We ran r²SCAN on orthorhombic Mg$_7$Ni$_2$In$_2$ in Immm, #71 and found that its B$_0$ is 57 GPa.

When Au$_{2}$LaMgZn$_{2}$ in C2/m, #12 is calculated with GGA-PBEsol (remark: doubtful: it relaxed to a cell whose proportions differ from the given one's by over 8%), the B$_0$ is 86 GPa.

When tetragonal SnTe$_3$ in P4/nmm, #129 is calculated with GGA-PBEsol, the B$_0$ is 52 GPa.

When triclinic C$_{18}$H$_{20}$N$_2$NiO$_4$ in P$\bar{1}$, #2 is calculated with r2SCAN+rVV10, the B$_0$ is 14 GPa.

When monoclinic NaSbP$_2$S$_6$ in P2$_1$, #4 is calculated with r²SCAN, the B$_0$ is 17 GPa.

When rhombohedral Zr$_3$S$_2$Se$_4$ in R3, #146 is calculated with rVV10, the B$_0$ is 36 GPa.

When monoclinic Cu(NH$_3$)$_2$Br in C2/c, #15 is calculated with r2SCAN+rVV10, the B$_0$ is 16 GPa.

We ran r²SCAN on monoclinic VO(AsO$_4$) in P2$_1$/c, #14 and found that its B$_0$ is 46 GPa.

When Sr3BiP in Pm-3m is calculated with r2SCAN+rVV10, the B$_0$ is 34 GPa.

When triclinic C$_{14}$H$_{14}$O$_3$ in P$\bar{1}$, #2 is calculated with r2SCAN+rVV10, the B$_0$ is 14 GPa.

When rhombohedral Pb$_2$CaB$_6$O$_{12}$ in R$\bar{3}$, #148 is calculated with MACE-MPA-0 (machine-learned potential), the B$_0$ is 39 GPa.

We ran r²SCAN on hexagonal LaPdTl in P$\bar{6}$2m, #189 and found that its B$_0$ is 79 GPa.

We ran r²SCAN on monoclinic Sr$_8$Sc$_4$Ga$_4$O$_{19}$ in Cm, #8 and found that its B$_0$ is 112 GPa.

When NASICON-type KZr$_2$(AsO$_4$)$_3$ is calculated with r²SCAN, the B$_0$ is 102 GPa.

We ran r2SCAN+U on triclinic MgAl$_2$VO$_6$ in P1, #1 and found that its B$_0$ is 217 GPa.

When orthorhombic Sc$_2$Ga$_3$ in Fdd2, #43 is calculated with r²SCAN, the B$_0$ is 89 GPa.

We ran r²SCAN on orthorhombic Sc$_4$O in Cmce, #64 and found that its B$_0$ is 80 GPa.

When WPt6Zn in P4/mmm is calculated with r²SCAN, the B$_0$ is 259 GPa.

We ran r²SCAN on monoclinic MgAu$_5$ in C2/m, #12 and found that its B$_0$ is 135 GPa.

When orthorhombic Th$_3$Co$_2$Tl$_2$ in Cmmm, #65 is calculated with r²SCAN, the B$_0$ is 89 GPa.

We ran r²SCAN on monoclinic Y$_2$Co$_2$Zn in C2/c, #15 and found that its B$_0$ is 72 GPa.

We ran r²SCAN on tetragonal YMg$_2$Pd$_5$ in I4/mmm, #139 and found that its B$_0$ is 120 GPa.

When tetragonal LuY$_4$ in I4/m, #87 is calculated with PET-OMAD-S (machine-learned potential), the B$_0$ is 39 GPa.

We ran GGA-PBEsol on orthorhombic Sr$_2$Ru$_4$GaGeAs$_2$ in Amm2, #38 (remark: doubtful: it relaxed to a cell whose proportions differ from the given one's by over 8%) and found that its B$_0$ is 93 GPa.

When rhombohedral La$_6$NiRuIn$_2$ in R$\bar{3}$, #148 is calculated with r²SCAN, the B$_0$ is 46 GPa.

We ran r2SCAN+rVV10 on rhombohedral C$_{12}$H$_{36}$Cl$_3$CrO$_6$S$_6$ in R$\bar{3}$, #148 and found that its B$_0$ is 14 GPa.

We ran r2SCAN+rVV10 on monoclinic CsBa$_3$I$_6$ in P2$_1$/m, #11 and found that its B$_0$ is 16 GPa.

We ran r²SCAN on tetragonal Pt$_2$NiIn in I4/mmm, #139 and found that its B$_0$ is 193 GPa.

When trigonal ordered Ba$_{0.25}$Sr$_{0.75}$Cu in P3m1, #156 is calculated with r2SCAN+rVV10, the B$_0$ is 24 GPa.

When Zr2Zn3Al in Pmm2 is calculated with r²SCAN, the B$_0$ is 116 GPa.

We ran r²SCAN on tetragonal HfZr$_2$Pd$_9$ in P4/mmm, #123 and found that its B$_0$ is 190 GPa.

We ran GGA-PBEsol on trigonal Hf$_6$CN$_2$ in P$\bar{3}$1m, #162 and found that its B$_0$ is 171 GPa.